CaSrBN2Cl in P21/m | DFT (r2SCAN) | unit cell volume (12 atoms) 229.2 Å³
TbNdCs2Te4 in P-3m1 | r2SCAN+rVV10 | unit cell volume (8 atoms) 319.4 Å³
SO2Cl2 in Fdd2 | r2SCAN+D3(BJ) (remark: doubtful: it relaxed to a cell whose proportions differ from the given one's by over 8%) | unit cell volume 827.1 Å³ | number of atoms in the cell 40 | volume per atom 20.68 Å³
Pt3Mn2S6 in R-3m | DFT (r2SCAN) | unit cell volume (hexagonal axes, 33 atoms) 720.7 Å³